MgZn7O8 in P3m1, Cl on O's site, site 1b at 1/3 2/3 0.88 | HSE06 hybrid DFT | transition level above valence band (+1/0): 2.77 eV | transition level below conduction band (+1/0): 0.04 eV
monoclinic BaGa2Si2O8 in C2/c, #15, missing Si atom, frac. coords [0.08, 0.36, 0.52], Wyckoff symbol 8f | r²SCAN with HSE06 band edges (remark: further charges may be stable) | transition level above valence band (+2/+1): 1.41 eV | transition level below conduction band (+2/+1): 4.59 eV | transition level above valence band (+1/0): 2.30 eV | transition level below conduction band (+1/0): 3.70 eV | transition level above valence band (0/-2): 3.12 eV | transition level below conduction band (0/-2): 2.88 eV